Computed values

Formula & Space group & Method & Result \\
\hline
Ca2LaZn4Si4 & Immm & DFT-r2SCAN & interband ε_2 at 0.5 eV 20; interband ε_2 at 0.75 eV 16; interband ε_2 at 1 eV 13; interband ε_2 at 1.25 eV 17; interband ε_2 at 1.5 eV 14; interband ε_2 at 2 eV 14 \\
FeNiTi₂ & Fm3̄m & DFT-r2SCAN & interband ε_2 at 3 eV 21; interband ε_2 at 5 eV 13 \\
In₄PdPtSr₂ & Amm2 & DFT-r2SCAN & interband ε_2 at 3 eV 11; interband ε_2 at 5 eV 4.0 \\
MnPdAs & P-62m & DFT-r2SCAN & interband ε_2 at 3 eV 14; interband ε_2 at 5 eV 7.0 \\
Mo₂Nb₃W₃ & Immm & DFT-r2SCAN & interband ε_2 at 3 eV 22; interband ε_2 at 5 eV 23 \\
Al₇Mg₃Pd₂ & R3̄m & DFT-r2SCAN & interband ε_2 at 0.5 eV 137; interband ε_2 at 0.75 eV 75; interband ε_2 at 1 eV 42; interband ε_2 at 1.25 eV 31; interband ε_2 at 1.5 eV 32; interband ε_2 at 2 eV 27 \\
Ca₂IrZn₃ & P6₃/mmc & DFT-r2SCAN & interband ε_2 at 0.5 eV 51; interband ε_2 at 0.75 eV 43; interband ε_2 at 1 eV 41; interband ε_2 at 1.25 eV 34; interband ε_2 at 1.5 eV 18; interband ε_2 at 2 eV 12 \\
PdPt3Sb8 & R-3 & DFT-r2SCAN & interband ε_2 at 0.5 eV 8.1; interband ε_2 at 0.75 eV 18; interband ε_2 at 1 eV 23; interband ε_2 at 1.25 eV 19; interband ε_2 at 1.5 eV 29; interband ε_2 at 2 eV 35 \\
LaSr₂Zn₂ & P4/mbm & DFT-r2SCAN & interband ε_2 at 0.5 eV 63; interband ε_2 at 0.75 eV 34; interband ε_2 at 1 eV 28; interband ε_2 at 1.25 eV 26; interband ε_2 at 1.5 eV 18; interband ε_2 at 2 eV 15 \\
Si₁₀VW₄ & I4/mmm & DFT-r2SCAN & interband ε_2 at 3 eV 20; interband ε_2 at 5 eV 25 \\
Y2AuZn2 & C2/m & DFT-r2SCAN & interband ε_2 at 0.5 eV 96; interband ε_2 at 0.75 eV 60; interband ε_2 at 1 eV 42; interband ε_2 at 1.25 eV 29; interband ε_2 at 1.5 eV 20; interband ε_2 at 2 eV 9.5 \\
Hf₂Ni₄Si₄Ti & Immm & DFT-r2SCAN & interband ε_2 at 3 eV 13; interband ε_2 at 5 eV 11 \\
Al₅CaPt₂ & Immm & DFT-r2SCAN & interband ε_2 at 0.5 eV 38; interband ε_2 at 0.75 eV 37; interband ε_2 at 1 eV 32; interband ε_2 at 1.25 eV 35; interband ε_2 at 1.5 eV 29; interband ε_2 at 2 eV 18 \\
Ru₃Sc₂Si₅ & Ibam & DFT-r2SCAN & interband ε_2 at 3 eV 16; interband ε_2 at 5 eV 11 \\
Ca2Co3Rh2B4 & Fmmm & DFT-r2SCAN & interband ε_2 at 0.5 eV 27; interband ε_2 at 0.75 eV 28; interband ε_2 at 1 eV 28; interband ε_2 at 1.25 eV 28; interband ε_2 at 1.5 eV 28; interband ε_2 at 2 eV 19 \\
GePtY & Pnma & DFT-r2SCAN & interband ε_2 at 0.5 eV 27; interband ε_2 at 0.75 eV 24; interband ε_2 at 1 eV 20; interband ε_2 at 1.25 eV 16; interband ε_2 at 1.5 eV 18; interband ε_2 at 2 eV 14 \\